DFT results

Compound, Space group, Functional, Result
Ag8Sn3, C2/m, r2SCAN, cell volume V (Z = 2) 421.0 Å³
Ti2TlCBi2, P6_3/mmc, r2SCAN, cell volume V (Z = 2) 260.2 Å³; volume per atom 21.68 Å³
InB4NSb4, R3m, r2SCAN, cell volume V (hexagonal axes) 534.6 Å³; number of atoms in the cell 30
Pb3MgNb2O9, P-3m1, PBE, cell volume V (15 atoms) 202.8 Å³
Be4MgSe4Te, Imm2, HISS, cell volume V (20 atoms) 393.3 Å³; volume per atom 19.67 Å³
CaOsO3, Pnma, r2SCAN, cell volume V (20 atoms) 229.6 Å³
anti-K2NiF4-type K4OBr2, -, PBEsol, cell volume V (Z = 2) 431.0 Å³
PbSi, I-4m2, PBE, cell volume V 98.69 Å³; number of atoms in the cell 4; volume per atom 24.67 Å³